Calculated properties

| formula | space group | theory | volume of the unit cell [Å³] | number of formula units Z | volume per atom [Å³] |
|---|---|---|---|---|---|
| kagome FeSn | P6/mmm | r²SCAN | 110.0 | 3 | 18.33 |